DFT results

r²SCAN run on zirconium tin carbide (Zr6Sn2C) [Fm-3m, #225] finished: conventional cell volume (36 atoms) = 738.0 Å³
PET-MAD-S 1.6+D3(BJ) (machine-learned potential) run on sodium zinc arsenide (Na4ZnAs2) [R-3m, #166] finished: conventional cell volume (hexagonal axes, Z = 3) = 536.9 Å³